Simulation summary

## Sr3Al2O6 (R-3)
HSE06 results
volume: 15.3 Å³ per atom

## Cs7 Mo3 O13 (P-1, No. 2)
r2SCAN+U results
volume: 24.1 Å³ per atom